Simulation summary

We ran r2SCAN meta-GGA on cubic BaAl₃Ge₃ (space group Pm-3n, No. 223) and found that its energy above hull is 74 meV/atom, its cohesive energy is 3.77 eV/atom, its states at Fermi level is 0.14 per eV per atom, its unenhanced Sommerfeld coefficient is 2.24 mJ/(mol K²) and its density is 4.12 g/cm³.